Calculated properties

crystal & space group & case & theory & result \\
\hline
Bi4O4Se3 & Amm2 & - & HSE06+SOC & equilibrium electron-hole pair density of the undoped crystal at 600 K 7.7e+16 per cm³; equilibrium electron-hole pair density of the undoped crystal at 900 K 1.4e+18 per cm³ \\
Ca2CoTeO6 & P21/c & at 600 K & r2SCAN+U & κ_L ∥ a (within one 100 nm grain) 2.3 W m⁻¹ K⁻¹; lattice thermal conductivity along the b axis within a single 100 nm grain 2.3 W m⁻¹ K⁻¹; κ_L along c in a single 100 nm grain 2.4 W m⁻¹ K⁻¹ \\
C36 TaCo2 & P63/mmc & - & r2SCAN & electronic density of states at the Fermi level N(E_F) 1.24 per eV per atom \\
baddeleyite-type scandium oxyfluoride & - & - & r2SCAN & Sc-site V_zz 2.06 ×10²¹ V/m²; asymmetry parameter η of the Sc EFG tensor 0.97; Sc quadrupolar coupling magnitude 11.0 MHz; position of the highest-frequency peak in the scandium NQR spectrum 2.11 MHz; O-site V_zz 0.76 ×10²¹ V/m²; asymmetry parameter η of the O EFG tensor 0.41 \\
cubic IrPdCuGa & F-43m, cubic & at a pressure of 10 GPa & HSE12s & lowest optical-branch frequency at the BZ center (negative for an imaginary mode) 171.7 1/cm \\
cubic Ba2ZrPdO6 & Fm-3m, cubic & - & HSE06 & calculated band gap 2.88 eV \\
Ca5Bi3F & I4/mcm & interstitial F & r2SCAN+rVV10 with HSE06 band edges & acceptor ionization energy (−1/0) 0.01 eV; (−1/0) CTL below the CBM 0.42 eV \\
interface of Al0.875Ga0.125As with AlAs0.875Sb0.125 grown on GaAs(001) & - & - & HSE06+SOC & CBO (AlAs0.875Sb0.125 relative to Al0.875Ga0.125As) -0.117 eV; VBO (Al0.875Ga0.125As relative to AlAs0.875Sb0.125) -0.223 eV; calculated band gap of Al0.875Ga0.125As 1.965 eV; calculated band gap of AlAs0.875Sb0.125 1.624 eV \\